First-principles data

Crystal; Space group; Theory; Result
Y2GaSi2; Immm, No. 71; LDA; "unit cell volume (Z = 2) 193.1 Å³; volume per atom 19.31 Å³"
cuprite-type Ag2O; -; PBE; unit cell volume (Z = 2) 111.3 Å³
HgInAlTe4; I-4, No. 82; r2SCAN; "unit cell volume 479.9 Å³; number of formula units Z 2; volume per atom 34.28 Å³"
CaRuPdIn; F-43m, No. 216; PET-OMat-S (machine-learned potential); "unit cell volume (16 atoms) 298.4 Å³; volume per atom 18.65 Å³"
LiAgSn2Te2F2; P-4m2, No. 115; r2SCAN; unit cell volume (8 atoms) 172.2 Å³
As3Ga2AlN6; Cm, No. 8; PBE; unit cell volume (Z = 2) 338.6 Å³
In3GaSbP3; Amm2, No. 38; PBEsol; "unit cell volume (16 atoms) 417.5 Å³; volume per atom 26.09 Å³"
AgCuAuI2Br2; Aem2; PET-OMat-S (machine-learned potential); "unit cell volume 906.1 Å³; number of atoms in the cell 28"
Cs3TlSiTe4; P-43n, No. 218; r2SCAN+rVV10; unit cell volume (Z = 8) 3201 Å³
Ti2Rh; I4/mmm, No. 139; PBEsol; unit cell volume (Z = 2) 89.09 Å³
WMoIrCu; Pmm2; PBEsol; unit cell volume (4 atoms) 56.50 Å³
GaAlAsSb; P3m1, No. 156; PET-OMat-S (machine-learned potential); unit cell volume (8 atoms) 214.6 Å³
CaAs2S3O; Cm, No. 8; SevenNet-l3i5 (machine-learned potential); unit cell volume (14 atoms) 319.5 Å³
Hf5Sb3; I4/mcm, No. 140; r2SCAN; unit cell volume (32 atoms) 693.4 Å³
Sr3Al2SnGe; Imm2; SevenNet-0 (machine-learned potential); unit cell volume (14 atoms) 424.4 Å³
HfSc3; P-6m2, No. 187; r2SCAN; unit cell volume (4 atoms) 96.39 Å³
CeAgAs2; P4/nmm, No. 129; r2SCAN; "unit cell volume 173.4 Å³; number of formula units Z 2"
Nb2Pb; I4/mmm; r2SCAN; unit cell volume (Z = 2) 119.3 Å³
Au4CuIn5; P3m1; PET-OMat-S (machine-learned potential); "unit cell volume 236.2 Å³; number of atoms in the cell 10"
Ti3N; R-3c, No. 167; r2SCAN; unit cell volume (hexagonal axes, 24 atoms) 330.2 Å³
K2Zn3Se4; Ibam, No. 72; r2SCAN; unit cell volume (36 atoms) 928.1 Å³
YLuC3N6; R3, No. 146; r2SCAN; "unit cell volume (hexagonal axes) 517.6 Å³; number of atoms in the cell 33; volume per atom 15.69 Å³"
InGaO3 II; -; optB86b-vdW; "unit cell volume 117.5 Å³; number of atoms in the cell 10"
Sc2GeSiO7; Cm, No. 8; SevenNet-l3i5 (machine-learned potential); "unit cell volume 271.2 Å³; number of formula units Z 2; volume per atom 12.33 Å³"
InAl4Sb5; Cm; PET-OMat-S (machine-learned potential); unit cell volume (20 atoms) 628.2 Å³
Ta2MoN3; P-6m2, No. 187; r2SCAN; "unit cell volume 63.38 Å³; number of atoms in the cell 6"
SrGeTeO6; P312, No. 149; r2SCAN+rVV10; "unit cell volume 120.1 Å³; number of formula units Z 1; volume per atom 13.35 Å³"
Li2CO3; C2/m, No. 12; PBE; "unit cell volume 226.3 Å³; number of formula units Z 4"
CsHf12Ge12Sb8Te4; Fmmm; r2SCAN+rVV10; "unit cell volume 3605 Å³; number of atoms in the cell 148"
skutterudite EuRu4P12; -; PBE+U; "unit cell volume 531.1 Å³; number of atoms in the cell 34; volume per atom 15.62 Å³"
MnSnO3; R3c; r2SCAN; "unit cell volume (hexagonal axes, Z = 6) 351.9 Å³; volume per atom 11.73 Å³"
YPt2Sn; P63/mmc, No. 194; r2SCAN; unit cell volume (Z = 2) 161.4 Å³